{"compound": "intermetallic Zr3In3Al2", "space_group": "P-62m", "method": "r²SCAN+SOC", "volume [A^3/atom]": 21.0}
{"compound": "Ce6PSe3S2", "space_group": "C2/m", "method": "r²SCAN", "number of electrons in occupied 5d states per Ce atom": 2.0, "number of electrons in occupied 4f states per Ce atom": 1.2, "DOS-weighted average of E − E_F over occupied Ce 4f states [eV]": -0.58, "number of electrons in occupied 3p states per P atom": 3.7, "DOS-weighted average of E − E_F over occupied P 3p states [eV]": -2.92, "number of electrons in occupied 4p states per Se atom": 4.5}
{"compound": "intermetallic Hf6MoFe5", "space_group": "Cmmm", "method": "r²SCAN", "local magnetic moment on Mo [Bohr magnetons]": 0.21}
{"compound": "GaSBr", "space_group": "Pca21", "method": "r²SCAN+rVV10 shifted to the HSE06 gap", "real part of the refractive index for E ∥ a at 589 nm": 2.17, "refractive index for 589 nm light polarised parallel to the b-axis": 2.19, "real part of the refractive index for E ∥ c at 589 nm": 2.21}